Within r2SCAN, Sr$_{4}$HfN$_{4}$ in P$\bar{1}$ is found to have an E$_{hull}$ of 0.0 meV per atom, a cohesive energy per atom of 4.79 eV atom⁻¹, a density ρ of 5.53 g/cc and a formation energy per atom including spin-orbit coupling of -1.156 eV atom⁻¹.

SiSeS in Ima2 (T/K = 600) was studied in r²SCAN+rVV10, where its frequency ω at which the normalized cumulative κ$_{L}$ of 100 nm grains reaches 50% equals 80 1/cm and its frequency ω at which the normalized cumulative κ$_{L}$ of 100 nm grains reaches 90% equals 256 1/cm.

Within r²SCAN+rVV10 with HSE06 band edges, WO$_{3}$(001) on top of KF(100) is found to have a valence band offset of WO$_{3}$ with respect to KF of -0.82 eV and a conduction band offset of WO$_{3}$ with respect to KF of -7.55 eV.

Within r2SCAN, K$_{9}$Eu$_{3}$Si$_{12}$O$_{32}$F$_{2}$ in P$\bar{1}$ is found to have a formation energy per atom of -2.93 eV atom⁻¹.

Within r²SCAN with HSE06 band edges, the zirconium vacancy (V$_{Zr}$) in Zr$_{3}$O$_{3}$N$_{2}$ in Cmcm (multiplicity 4, Wyckoff letter c, fractional position 0, 0.19, 0.25) is found to have a ZPL position for electron capture by a center of charge +1 of 2.16 eV, an E$_{rel}$ (e⁻ capture at q = +1) of 1.09 eV, a ⟨ħω⟩ (e⁻ capture, initial q = +1) of 74 meV, a lower limit on the Huang–Rhys factor for electron capture by a center of charge +1 of 14.8, a classical nonradiative multiphonon (NMP) barrier for electron capture in charge state +1 of 0.26 eV and a luminescence band maximum for radiative capture of an electron by the defect with charge +1 of 1.07 eV.

Within r2SCAN, BaCu$_{5}$In in I$\bar{4}$m2 (remark: metallic, and in good metals electrons carry most of the heat) is found to have a B/G of 3.78, a speed of sound (longitudinal) of 3.58 km s⁻¹, a shear-wave speed c$_{s}$ of 1.58 km s⁻¹, an average acoustic velocity of 1.79 km s⁻¹, a Θ$_{D}$ of 206 K and a theoretical minimum κ$_{L}$ of 0.56 W/(m K).

SbOF$_{3}$ in P2$_{1}$2$_{1}$2$_{1}$ (T/K = 300) was studied in r2SCAN, where its lattice thermal conductivity along the a axis within a single 100 nm grain equals 1.4 W/(m K), its lattice thermal conductivity along the b axis within a single 100 nm grain equals 1.4 W/(m K) and its phonon thermal conductivity in the c direction inside one 100 nm grain equals 1.6 W/(m K).

the a-HfO$_{2}$–RhSi interface was studied in r²SCAN with HSE06 band edges (remark: a learned potential made the glass; doubtful), where its E$_{F}$ − E$_{v}$ at the interface equals 3.80 eV.

Within r²SCAN+rVV10, ML GaSe in contact with Ga(010) is found to have a W$_{ad}$ (unrelaxed) of 0.292 J/m², an out-of-plane spacing between the 2D layer and the electrode of 3.23 Å and a WF of the contact of 4.76 eV.

Y$_{2}$CoNiZn in Imm2 was studied in r2SCAN, where its average on-site plus induced spin moment μ$_{s}$ per Co equals 0.83 μ_B.

K on Er's site in K4Er3ScO8 in R-3m was studied in r²SCAN with HSE06 band edges (remark: further charges may be stable), where its non-4f unpaired-electron count for net charge -1 equals 1 and its non-4f unpaired-electron count for net charge -2 equals 0.00.

Within r²SCAN+rVV10, BiZnO$_{2}$F in P2$_{1}$/m is found to have an elastic shear modulus of 26.3 GPa, an elastic modulus of 67.7 GPa, a Poisson coefficient of 0.29, a density ρ of 7.55 g/cc, a hydrostatic bulk modulus of 36.4 GPa and an elastic anisotropy (universal index) of 5.4.

amorphous SiSrTiAlO$_{x}$ (Si:Sr:Ti:Al = 35:24:22:19) was studied in r²SCAN+rVV10 (remark: a learned potential made the glass), where its harmonic phonon specific heat at 100 K equals 0.250 J/g·K, its harmonic phonon specific heat at 150 K equals 0.373 J/g·K, its harmonic phonon specific heat at 200 K equals 0.472 J/g·K, its harmonic phonon specific heat at 250 K equals 0.551 J/g·K, its harmonic phonon specific heat at 300 K equals 0.614 J/g·K and its harmonic phonon specific heat at 400 K equals 0.704 J/g·K.

Within PBEsol, SiGe in I$\bar{4}$ (lattice fixed to that of SiSn) is found to have a compression modulus of 24 GPa.

Lu$_{6}$Te$_{2}$S in P2$_{1}$/c was studied in phonons alone in PBEsol, at 300 K, where its electron mean free path λ (300 K) equals 2.1 nm.

Within r2SCAN, BaLa2(Te3O8)(TeO3)2 in C2/c is found to have a compression modulus of 49 GPa.

Recoil-free γ-ray resonance absorption by gold-197 in Sr$_{2}$AuAs in Fm$\bar{3}$m was studied in r²SCAN+rVV10, where its QS(Au) equals 0.00 mm/s.

Sr$_{4}$PaNp$_{3}$N$_{8}$ in R$\bar{3}$m was studied in r2SCAN, where its magnitude of the spin contribution to the neptunium magnetic moment in the presence of SOC equals 2.67 μ_B, its magnitude of the spin contribution to the nitrogen magnetic moment in the presence of SOC equals 0.10 μ_B and its net spin magnetisation including spin-orbit coupling equals 9.54 μB per formula unit.

TiZr$_{2}$N in Immm was studied in rev-vdW-DF2 (remark: doubtful: it includes the strain energy of another functional's geometry), where its formation energy per atom equals -1.03 eV atom⁻¹.

Measurements on Sr2Bi2O5 (phase not stated) find a density of 6.628 g/cm³ (from XRD lattice parameters). Sr$_{2}$Bi$_{2}$O$_{5}$ in Pnma was studied in r2SCAN, where its elastic shear modulus equals 28.4 GPa, its elastic modulus equals 71.6 GPa, its Poisson coefficient equals 0.26, its density ρ equals 6.55 g/cc, its hydrostatic bulk modulus equals 46.5 GPa and its elastic anisotropy (universal index) equals 0.58.

SnSbSe in R$\bar{3}$m was studied in r²SCAN+rVV10, where its calculated minimum direct band gap with spin-orbit coupling equals 0.08 eV.

La$_{2}$Hf$_{2}$O$_{7}$ in C2/m was studied in r2SCAN, where its lowest ω$_{opt}$(Γ) (< 0 if imaginary) equals 76.11 1/cm.

Ba$_{3}$Nb$_{2}$O$_{5}$S$_{2}$ in I4/mmm was studied in r2SCAN, where its Nb–O nearest-neighbor distance equals 2.00 Å, its Nb–S nearest-neighbor distance equals 2.58 Å and its Ba–O nearest-neighbor distance equals 2.90 Å.

MnPdAl$_{2}$ in P4/mmm was studied in r2SCAN, where its Mn–Al nearest-neighbor distance equals 2.64 Å and its Pd–Al nearest-neighbor distance equals 2.64 Å.